First-principles data

O25 Ta9 V1 (I-4); r2SCAN with HSE06 band edges (remark: only lower bounds); p-type Fermi-level pinning energy relative to the valence band maximum 1.61 eV